Calculated properties

crystal  space group  case  functional  remark  result
CuNiTi  Cmcm  -  AM05  doubtful: it includes the strain energy of another functional's geometry  formation energy -0.2 eV per atom
FeRh6Ga5  Cmmm  -  DFT-r2SCAN  -  net magnetic moment 0.0 μB per atom
ordered Sc0.125Al0.875N  Cm  -  GW (G₀W₀@r²SCAN)  -  calculated band gap 6.0 eV
N4Ta2TiZr  Pmm2  -  DFT-HSE06  doubtful: it includes the strain energy of another functional's geometry  formation energy -1.5 eV per atom
garnet-type Ge3O12Sr3Y2  -  -  DFT-r2SCAN  -  shear modulus 56.4 GPa; Young's modulus 145 GPa; Poisson ratio 0.29; density 5.01 g/cm³; hydrostatic bulk modulus 113 GPa; universal anisotropy index 0.26
CuPd2Si4  R-3m  -  DFT-r2SCAN  -  nearest neighbours (Cu–Si) 2.43 Å; nearest neighbours (Pd–Si) 2.45 Å
Au4Ba3Sn4  Immm  -  the Boltzmann equation for a metal (r²SCAN, scaled by Ziman's formula, with PBEsol's spin-orbit correction)  -  phonon-limited resistivity at 77 K by Ziman's formula in r2SCAN, with any correction for spin-orbit coupling 19.48 μΩ cm
Sn on BeTe(110)  -  -  r²SCAN with HSE06 band edges  this method failed a lab check: a barrier's change between two contacts on one III–V crystal; this method failed a lab check: a barrier's change between two nitrides or other such compounds on Si or Ge  electron barrier 1.63 eV; hole barrier 0.779 eV
HfRu3  Pm-3m  double counting: fixed, bands: pbesol, kelvin: 600  PBEsol+DMFT at 600 K with a fixed double counting, paramagnetic  -  paramagnet's gap by DMFT 0.0 eV; mass enhancement by DMFT 1.20; electronic heat capacity coefficient γ by DMFT, per formula unit 11.9 mJ/(mol K²); paramagnet's largest lasting local moment along one axis by DMFT 0.18 μB; largest instantaneous local moment along one axis by DMFT 1.54 μB
Ga2LaRu  Pnma  -  DFT-r2SCAN  -  field gradient Vzz (La) 8.06 ×10²¹ V/m²; field gradient's asymmetry (La) 0.98; quadrupole coupling size (La) 40.1 MHz; highest NQR line (La) 7.71 MHz; field gradient Vzz (Ru) 5.69 ×10²¹ V/m²; field gradient's asymmetry (Ru) 0.38
AsBiCa2K2  P4mm  +0.75% biaxial strain in the (001) plane  DD-r²SCANH  -  calculated band gap 2.2 eV
CuScHfS4  Imma  holes  r²SCAN + spin-orbit coupling  The undoped crystal's own electrons and holes change the coefficient by 10 μV/K or more up to 10¹⁸ per cm³ at 300 K, up to 10¹⁹ at 600 K and up to 10²⁰ at 900 K, and the second set's often at heavier doping and lower temperature too. Those values, of which some even have their sign reversed, hang on the gap, and on giving electrons and holes the same relaxation time. r2SCAN usually makes a gap too narrow. HSE06 gives these bands a gap of 0.89 eV  Seebeck coefficient at 300 K (doping 1e+18 per cm³) 397 μV/K; Seebeck coefficient at 300 K (doping 1e+19 per cm³) 319 μV/K; Seebeck coefficient at 300 K (doping 1e+20 per cm³) 163 μV/K; Seebeck coefficient at 300 K (doping 1e+21 per cm³) 51 μV/K